Computed values

| Formula | Space group | Case | Theory | Result |
|---|---|---|---|---|
| Ti4NbIn3 | I4/mmm | - | r2SCAN meta-GGA | bulk resistivity times mean free path along the axis where the product is largest 51.8 ×10⁻¹⁶ Ω m² |
| ilmenite sodium metabismuthate | R-3 | - | HSE06 hybrid DFT | E_form -1.09 eV/atom |
| OsBi6O12 | R-3 | at 4 GPa | r2SCAN meta-GGA | cell parameter a 10.18 Å; c 9.239 Å; ρ 9.830 g/cm³; mean nearest-neighbor separation 2.094 Å; min. Os–1NN distance 1.938 Å; d_max from Os to its first coordination shell 1.938 Å |
| Ni2AgZn | P4/mmm | at 6 GPa | PET-OMat-S (machine-learned potential) | atomic volume 12.6 Å³/atom |
| SrAg2P4 | I4/mmm | - | PET-MAD-S 1.6 (machine-learned potential) | softest optical mode frequency at q = 0 (negative if unstable) 25.59 cm^-1 |
| Ba2ZnAl7 | P-4m2 | - | r2SCAN meta-GGA | ε″ (interband, 0.5 eV) 49; ε″ (interband, 0.75 eV) 40; ε″ (interband, 1 eV) 24; ε″ (interband, 1.25 eV) 17; ε″ (interband, 1.5 eV) 20; ε″ (interband, 2 eV) 33 |
| LiYSiO4 | Pnma | - | r2SCAN shifted to the HSE06 gap | a-axis refractive index at 589 nm 1.73; RI at 589 nm (along b) 1.71; index of refraction for c-polarized light (589 nm) 1.70 |
| Cu2MgGeSeS3 | Cm | (11-2) surface plane | r2SCAN meta-GGA | surface formation energy 0.57 J/m² |
| HfSi2N4 | R-3 | - | r2SCAN meta-GGA | atomic volume 12.0 Å³/atom |
| BaPd2S4 | P2_1/m | - | r2SCAN meta-GGA | Fröhlich polaron constant α of conduction electrons 1.33; e⁻ polaron binding energy 20 meV; polaron effective mass m*p (electron) 1.2 m_e; average LO phonon energy 15 meV |
| La2ZnTiO6 | P21/c | - | r2SCAN meta-GGA | C46 -2.6 GPa |
| CdGa4P4S | R3m | C_P defect, site 3a at 0 0 0.25, in the growth that favours it most | r2SCAN with HSE06 band edges | E_form at the VBM (q = 0) 2.16 eV; E_form at the VBM (q = -1) 2.22 eV |
| Nb6MnGa | Pm-3 | - | r2SCAN meta-GGA | 4d orbital population per Nb atom (occupied states) 4.3; centroid of the occupied Nb 4d PDOS (EF = 0) -2.01 eV; 3d orbital population per Mn atom (occupied states) 5.5; centroid of the occupied Mn 3d PDOS (EF = 0) -2.69 eV; 4s orbital population per Ga atom (occupied states) 1.0; centroid of the occupied Ga 4s PDOS (EF = 0) -7.18 eV |
| MnIr2Te6 | C2/m | (001) surface, ending in half a plane of Mn over Te | r2SCAN meta-GGA | vacuum work function 5.00 eV |
| TmCr2Si2 | I4/mmm | - | r2SCAN meta-GGA | net magnetisation without the 4f contribution 0.00 μB per formula unit |
| ScZrIr2 | P4/mmm | (101) surface plane | r2SCAN meta-GGA | surface formation energy 1.79 J/m² |
| Ti4Sn2CP | P-6m2 | 2 + 2 superlattice | r2SCAN meta-GGA | average DOS within approximately ±0.4 eV of the Fermi level 0.568 states/eV per atom |
| RbSb2 | C2/m | electrons | HSE06 + spin-orbit coupling | highest power factor normalised by the relaxation time at 300 K with a Seebeck coefficient of magnitude no less than 100 microvolts per K 12 ×10¹⁰ W/(m K² s) |
| Y2BiAs | P6_3/mmc | - | r2SCAN+rVV10 | reflectance at 450 nm 42 %; reflectance at 550 nm 37 %; reflectance at 633 nm 37 %; reflectance at 650 nm 36 % |
| Rb5PtAs2 | P6_3/mmc | - | r2SCAN+rVV10 | rigidity modulus 6.0 GPa; E-modulus 16.1 GPa; Poisson's ratio ν 0.35; ρ 4.39 g/cm³; bulk modulus B 18.4 GPa; universal anisotropy index (5G_V/GR + KV/KR − 6) 4.5 |
| MgCd2S3 | Cmc2_1 | holes in the valence band | HSE06 + spin-orbit coupling | highest power factor normalised by the relaxation time at 300 K with a Seebeck coefficient of magnitude no less than 100 microvolts per K 12 ×10¹⁰ W/(m K² s) |
| CsTlFe2I8 | P-3 | - | r2SCAN+U+rVV10 | EFG tensor eigenvalue Vzz for Fe -0.107 ×10²¹ V/m²; EFG asymmetry (Fe) 0.94 |
| Ta2MnFe3 | P6_3/mmc | - | r2SCAN meta-GGA | ħω_p 2.25 eV; rms electron group velocity at EF 1.86 ×10⁵ m/s; resistivity–mean free path product (ρλ) 20.2 ×10⁻¹⁶ Ω m²; ħω_p,min 1.63 eV; ħω_p (max) 2.50 eV; resistivity scaling figure of merit ρλ for the best axis 16.9 ×10⁻¹⁶ Ω m² |
| Y2CuTiS5 | Cmc2_1 | - | r2SCAN meta-GGA | TMF 169 K; Weiss temperature -160 K |
| ScSe2 | C2/m | - | r2SCAN meta-GGA | rigidity modulus 28 GPa; E-modulus 69 GPa |
| CaZn5Ga2 | Immm | - | r2SCAN meta-GGA | C_abs/V of a small sphere in water (400–700 nm) 10 μm²/μm³; C_abs/V of a small sphere in water (700–1350 nm) 4.7 μm²/μm³ |
| Nb2CrMn | Fm-3m | +2% uniaxial strain along [001], other dimensions held | HISS | softest optical mode frequency at q = 0 (negative if unstable) 225.2 cm^-1 |
| MgGa5 | P-62m | - | r2SCAN meta-GGA | EFG tensor eigenvalue Vzz for Mg 0.19 ×10²¹ V/m²; EFG asymmetry (Mg) 0.00; absolute value of eQV_zz/h at the magnesium nucleus 0.913 MHz; highest Mg NQR frequency 0.274 MHz |
| Y2NiPt3Ga2 | P3m1 | - | r2SCAN meta-GGA | width of the energy range where the principal components of Re ε differ in sign 0.00 eV; average interband ε₂ between 800 and 2500 nm 36 |
| PbCeV2O8 | I-4m2 | - | r2SCAN+U+rVV10 | bulk modulus B0 118 GPa |
| La2NiCu3Si4 | P-4m2 | - | r2SCAN meta-GGA | width of the energy window where the principal components of Re ε differ in sign 0.00 eV; CIELAB chroma 2; CIELAB L* 73; a* 2; CIE b* 1; minimum principal-axis plasma energy ħω_p,min 4.74 eV |
| CsIn2AcI6 | R3 | - | r2SCAN+rVV10 | atomic volume 50.2 Å³/atom |